First-principles data

- CoBaO2 (Cmme): PBEsol formation energy from the elements -1.7 eV atom⁻¹
- Al3MoHf4 (P4/mmm): r2SCAN (remark: elastically unstable) C11 131 GPa, C12 155 GPa, C13 106 GPa, C33 176 GPa, C44 66.4 GPa, C66 68.8 GPa
- RuOF3 (P212121): r2SCAN and HSE06 electronic contribution to the dielectric constant 6.30, vibrational part of the static dielectric constant 3.19, refractive index (RI) 2.51, Δn 1.359, sub-bandgap reflectance 0.185, clamped-ion polarisability 9.19 Å³ per formula unit
- PbCu2La2 (Cmmm): r2SCAN formation energy from the elements -0.4 eV atom⁻¹
- In3MgNa3Cl8 (R-3m): r2SCAN+rVV10 theoretical bandgap 2.5 eV
- In6Y2La (P6/mmm): r2SCAN interband imaginary permittivity ε″ at 0.5 eV 39, interband imaginary permittivity ε″ at 0.75 eV 41, interband imaginary permittivity ε″ at 1 eV 33, interband imaginary permittivity ε″ at 1.25 eV 32, interband imaginary permittivity ε″ at 1.5 eV 30, interband imaginary permittivity ε″ at 2 eV 25
- VGaBa2O6 (Fm-3m): PET-MAD-S 1.6 (machine-learned potential) Hill shear modulus 104.5 GPa, E_VRH 260.0 GPa, elastic stiffness constant C11 265.0 GPa, elastic stiffness constant C12 121.8 GPa, elastic stiffness constant C44 134.6 GPa, isotropic Poisson ratio (VRH) 0.244
- Ti4Fe3CaO12 (Im-3), (211) surface plane, top layer O, then O and O, from the bulk band edges: r2SCAN+U surface electron affinity (EA) 4.5 eV
- BaMg2Sb2 (I4/mmm): r2SCAN+rVV10 formation energy from the elements -0.9 eV atom⁻¹
- Rh5CuZn4 (P4/mmm): r2SCAN formation energy from the elements -0.3 eV atom⁻¹
- Fe13Si3 (Pm-3m): r2SCAN bulk modulus of elasticity 162 GPa
- La7Co2In3 (Cmmm): r2SCAN width of the hyperbolic region 0.00 eV, average interband ε₂ between 800 and 2500 nm 43
- Al2TbSi2 (P-3m1): r2SCAN shear modulus 46.9 GPa, tensile modulus 119 GPa, Poisson's ratio σ 0.27, crystallographic density Dx 4.46 g/cm^3, bulk modulus of elasticity 84.3 GPa, elastic anisotropy (universal index) 0.61
- ScZnSi (Pnma): r2SCAN Sc 3d PDOS at EF (states/eV/Sc atom) 1.22, Zn 3d PDOS at EF (states/eV/Zn atom) 0.016, Si 3p PDOS at EF (states/eV/Si atom) 0.12
- La4In3Ga (P4/mmm): r2SCAN dNN(La–Ga) 3.30 Å, dNN(La–In) 3.41 Å
- MoHfS4 (C2/c): rVV10 (remark: without LO-TO splitting) highest optical phonon frequency at Γ 369 cm⁻¹
- Au4SrSb4 (I4/m): PBEsol (remark: doubtful: the cell's symmetry or starting geometry may have kept it from a lower structure) DOS within ~0.2 eV of EF 0.323 states/eV per atom
- WOF4 (I4), N_{O}: DD-RSH-CAM (remark: further charges may be stable) (+3/+2) CTL above the VBM 3.44 eV, (+3/+2) CTL below the CBM 5.60 eV, (+2/+1) CTL above the VBM 3.98 eV, (+2/+1) CTL below the CBM 5.06 eV, (+1/0) CTL above the VBM 4.07 eV, (+1/0) CTL below the CBM 4.97 eV
- PdV6Ge (Pm-3): r2SCAN+SOC μ_orb of V (spins ∥ [111]) -0.013 μB, μ_orb of V (spins ∥ [2 −1 −1]) -0.012 μB
- Si2Se3S (Cm), P_{Si}: r2SCAN+rVV10 with HSE06 band edges unpaired electron count at charge +1 0.00, unpaired electron count at charge 0 1, unpaired electron count at charge -1 0.00
- Al3HoPb2O8 (Pn-3m): r2SCAN (remark: has imaginary modes; without LO-TO splitting) highest optical phonon frequency at Γ 1007 cm⁻¹
- In2CaAs (P4/mmm): r2SCAN theoretical bandgap 0.0 eV
- δ-Y2S3 (P21/m), at 600 K: r2SCAN κL 1.6 W/(m·K), phonon thermal conductivity of the isotopically pure crystal 1.6 W/(m·K), lattice thermal conductivity κL for 100 nm grains 1.3 W/(m·K), lattice component of thermal diffusivity 0.97 mm²/s, isochoric volumetric heat capacity 1.69 MJ/(m³ K), heat-capacity-weighted anharmonic linewidth-to-frequency ratio in percent 4.0
- ZrSrGe2O7 (C2), 300 K: r2SCAN force from third-order IFCs as % of that from second-order IFCs at classical thermal displacements 15, 100 × τ_4ph⁻¹/τ_total⁻¹ for heat-carrying modes 20, off-diagonal contribution to lattice thermal conductivity in percent 15